Calculated properties

[r2SCAN+U shifted to the HSE06 gap] Al₂CrLi₃O₆ [No. 12]: refractive index at long wavelengths = 1.78, electronic permittivity = 3.17, refractive index at 589 nm = 1.80, birefringence at long wavelengths = 0.069, birefringence at 589 nm = 0.074, Abbe number = 58
[r2SCAN+rVV10 shifted to the HSE06 gap] C₁₃H₉ClF₅N [No. 7]: refractive index at long wavelengths = 1.67, electronic permittivity = 2.79, refractive index at 589 nm = 1.70, birefringence at long wavelengths = 0.164, birefringence at 589 nm = 0.182, Abbe number = 29
[r2SCAN+rVV10 shifted to the HSE06 gap] Cl₆RuTl [No. 166]: refractive index at long wavelengths = 2.64, electronic permittivity = 6.96, refractive index at 589 nm = 3.10, birefringence at long wavelengths = 0.230, birefringence at 589 nm = 0.223, onset of direct absorption at 1 per μm = 1.66 eV
[r2SCAN shifted to the HSE06 gap+SOC] Bi₂Cs₂Se₅Zn [No. 62]: refractive index at long wavelengths = 2.90, electronic permittivity = 8.39, refractive index at 589 nm = 3.48, birefringence at long wavelengths = 0.342, birefringence at 589 nm = 0.672, onset of direct absorption at 1 per μm = 1.51 eV
[r2SCAN+rVV10 shifted to the HSE06 gap] C12H11NO3S2 [P-1]: refractive index at long wavelengths = 2.07, electronic permittivity = 4.28, refractive index at 589 nm = 2.51, birefringence at long wavelengths = 0.657, birefringence at 589 nm = 1.139, onset of direct absorption at 1 per μm = 1.87 eV
[r2SCAN shifted to the HSE06 gap] GdC6N9 [Cmcm]: refractive index at long wavelengths = 1.81, electronic permittivity = 3.27, refractive index at 589 nm = 1.85, birefringence at long wavelengths = 0.601, birefringence at 589 nm = 0.650, Abbe number = 30
[r2SCAN+U+rVV10 shifted to the HSE06 gap] Br₆Ca₂Mn [No. 12]: refractive index at long wavelengths = 1.83, electronic permittivity = 3.33, refractive index at 589 nm = 1.86, birefringence at long wavelengths = 0.037, birefringence at 589 nm = 0.040, Abbe number = 33
[r2SCAN+rVV10 shifted to the HSE06 gap] Tl4CeSe4 [C2/m]: refractive index at long wavelengths = 3.01, electronic permittivity = 9.08, refractive index at 589 nm = 3.72, birefringence at long wavelengths = 0.039, birefringence at 589 nm = 0.261, onset of direct absorption at 1 per μm = 1.68 eV
[r2SCAN+rVV10 shifted to the HSE06 gap] C₂₄H₂₆N₄S₂ [No. 2]: refractive index at long wavelengths = 1.93, electronic permittivity = 3.72, refractive index at 589 nm = 2.12, birefringence at long wavelengths = 0.645, birefringence at 589 nm = 1.041, onset of direct absorption at 1 per μm = 2.84 eV
[r2SCAN+rVV10 shifted to the HSE06 gap] Br₈H₂RbSb [No. 2]: refractive index at long wavelengths = 1.91, electronic permittivity = 3.63, refractive index at 589 nm = 2.14, birefringence at long wavelengths = 0.087, birefringence at 589 nm = 0.257, onset of direct absorption at 1 per μm = 2.19 eV
[r2SCAN shifted to the HSE06 gap] IrO₉P₃ [No. 2]: refractive index at long wavelengths = 1.65, electronic permittivity = 2.72, refractive index at 589 nm = 1.67, birefringence at long wavelengths = 0.065, birefringence at 589 nm = 0.073, Abbe number = 50
[r2SCAN+rVV10 shifted to the HSE06 gap] C17H11N3O3 [P21]: refractive index at long wavelengths = 1.97, electronic permittivity = 3.88, refractive index at 589 nm = 2.13, birefringence at long wavelengths = 0.626, birefringence at 589 nm = 0.891, onset of direct absorption at 1 per μm = 2.73 eV
[r2SCAN+rVV10 shifted to the HSE06 gap] LiCaAcSe3 [P21/m]: refractive index at long wavelengths = 2.34, electronic permittivity = 5.47, refractive index at 589 nm = 2.47, birefringence at long wavelengths = 0.078, birefringence at 589 nm = 0.097, onset of direct absorption at 1 per μm = 3.03 eV
[r2SCAN+rVV10 shifted to the HSE06 gap] CaAl2Si2-type BaCd2As2 [P-3m1]: refractive index at long wavelengths = 3.37, electronic permittivity = 11.3, refractive index at 589 nm = 4.00, birefringence at long wavelengths = 0.142, birefringence at 589 nm = 0.108, onset of direct absorption at 1 per μm = 1.04 eV
[r2SCAN+rVV10 shifted to the HSE06 gap] CuRbSe₄ [No. 19]: refractive index at long wavelengths = 2.79, electronic permittivity = 7.78, refractive index at 589 nm = 3.18, birefringence at long wavelengths = 0.762, birefringence at 589 nm = 0.828, onset of direct absorption at 1 per μm = 1.89 eV
[r2SCAN+rVV10 shifted to the HSE06 gap] RbS₄SrTa [No. 11]: refractive index at long wavelengths = 2.13, electronic permittivity = 4.52, refractive index at 589 nm = 2.23, birefringence at long wavelengths = 0.060, birefringence at 589 nm = 0.073, Abbe number = 14
[r2SCAN shifted to the HSE06 gap] KH3F4 [R-3c]: refractive index at long wavelengths = 1.33, electronic permittivity = 1.77, refractive index at 589 nm = 1.33, birefringence at long wavelengths = 0.043, birefringence at 589 nm = 0.043, Abbe number = 130
[r2SCAN shifted to the HSE06 gap] Mg₂N₄NpSc [No. 10]: refractive index at long wavelengths = 2.67, electronic permittivity = 7.14, refractive index at 589 nm = 3.03, birefringence at long wavelengths = 0.437, birefringence at 589 nm = 0.926, onset of direct absorption at 1 per μm = 2.36 eV
[r2SCAN+rVV10 shifted to the HSE06 gap] Br₆KLaPb [No. 163]: refractive index at long wavelengths = 1.83, electronic permittivity = 3.35, refractive index at 589 nm = 1.88, birefringence at long wavelengths = 0.041, birefringence at 589 nm = 0.047, Abbe number = 26
[r2SCAN shifted to the HSE06 gap+SOC] Ba₃O₉Pa₂Sr [No. 5]: refractive index at long wavelengths = 1.92, electronic permittivity = 3.68, refractive index at 589 nm = 1.95, birefringence at long wavelengths = 0.020, birefringence at 589 nm = 0.021, Abbe number = 43
[r2SCAN shifted to the HSE06 gap] Ba₂Li₂S₅U [No. 12]: refractive index at long wavelengths = 2.19, electronic permittivity = 4.81, refractive index at 589 nm = 2.33, birefringence at long wavelengths = 0.159, birefringence at 589 nm = 0.302, onset of direct absorption at 1 per μm = 2.42 eV
[r2SCAN+rVV10 shifted to the HSE06 gap] KLaSe₄Si [No. 4]: refractive index at long wavelengths = 2.33, electronic permittivity = 5.41, refractive index at 589 nm = 2.46, birefringence at long wavelengths = 0.091, birefringence at 589 nm = 0.121, Abbe number = 13
[r2SCAN+rVV10 shifted to the HSE06 gap] Br₅ClCs₂Ta [No. 107]: refractive index at long wavelengths = 1.91, electronic permittivity = 3.65, refractive index at 589 nm = 1.97, birefringence at long wavelengths = 0.014, birefringence at 589 nm = 0.005, onset of direct absorption at 1 per μm = 1.59 eV
[r2SCAN+rVV10 shifted to the HSE06 gap] Br₃NbO [No. 113]: refractive index at long wavelengths = 2.27, electronic permittivity = 5.16, refractive index at 589 nm = 2.45, birefringence at long wavelengths = 0.199, birefringence at 589 nm = 0.287, Abbe number = 8.0
[r2SCAN shifted to the HSE06 gap] AsBaBiO₅ [No. 12]: refractive index at long wavelengths = 1.96, electronic permittivity = 3.85, refractive index at 589 nm = 2.01, birefringence at long wavelengths = 0.070, birefringence at 589 nm = 0.080, Abbe number = 30
[r2SCAN shifted to the HSE06 gap] LiBC4N4 [P-43m]: refractive index at long wavelengths = 1.54, electronic permittivity = 2.36, refractive index at 589 nm = 1.55, Abbe number = 47, onset of direct absorption at 1 per μm = 8.13 eV, calculated onset above band gap = 0.10 eV
[r2SCAN+U+rVV10 shifted to the HSE06 gap] Fr2WBr6 [Fm-3m]: refractive index at long wavelengths = 2.05, electronic permittivity = 4.21, refractive index at 589 nm = 2.33, onset of direct absorption at 1 per μm = 1.46 eV, calculated onset above band gap = 0.15 eV, onset of direct absorption at 10 per μm = 3.91 eV
[r2SCAN shifted to the HSE06 gap] F₆InNa₂Tl [No. 146]: refractive index at long wavelengths = 1.55, electronic permittivity = 2.41, refractive index at 589 nm = 1.57, birefringence at long wavelengths = 0.002, birefringence at 589 nm = 0.001, Abbe number = 38
[r2SCAN+rVV10 shifted to the HSE06 gap] C10H20Br2GeS4 [P2/c]: refractive index at long wavelengths = 1.86, electronic permittivity = 3.45, refractive index at 589 nm = 1.90, birefringence at long wavelengths = 0.106, birefringence at 589 nm = 0.134, Abbe number = 24
[r2SCAN+rVV10 shifted to the HSE06 gap] C₁₃H₁₃NO₄ [No. 2]: refractive index at long wavelengths = 1.78, electronic permittivity = 3.18, refractive index at 589 nm = 1.84, birefringence at long wavelengths = 0.409, birefringence at 589 nm = 0.464, Abbe number = 18
[r2SCAN shifted to the HSE06 gap] AgLiPu₂S₄ [No. 10]: refractive index at long wavelengths = 2.58, electronic permittivity = 6.65, refractive index at 589 nm = 2.89, birefringence at long wavelengths = 0.329, birefringence at 589 nm = 0.565, onset of direct absorption at 1 per μm = 2.33 eV
[r2SCAN+rVV10 shifted to the HSE06 gap] AcLa₂Rb₃Se₆ [No. 12]: refractive index at long wavelengths = 2.20, electronic permittivity = 4.84, refractive index at 589 nm = 2.33, birefringence at long wavelengths = 0.110, birefringence at 589 nm = 0.144, Abbe number = 12